Calculated properties

Q: What does r2SCAN meta-GGA give for Li8Se3S (Pm-3m)?
A: The mixing energy relative to Li2S and Li2Se in the Fm-3m structure is 4.747 meV atom⁻¹.